First-principles data

Within r2SCAN, V$_2$Cu$_3$Bi$_4$O$_{14}$ [P-1, triclinic] is found to have a total spin moment of 0.00 μB/formula unit. NpIn$_2$I$_4$Br$_2$ [C2/m, monoclinic] was studied in r²SCAN+U, where its magnetic moment equals 0.00 μB/formula unit. Ta2MoSn [Fm-3m] was studied in r²SCAN+rVV10, where its total magnetic moment equals 0.00 μB per formula unit. Within r2SCAN, LaNaRb$_2$Sb$_2$ [Ibam, orthorhombic] is found to have a magnetic moment of 0.00 μB per formula unit.